Calculated properties

BeOsSn intermetallic in #107
functional: PBEsol
cell volume V (Z = 2): 85.36 Å³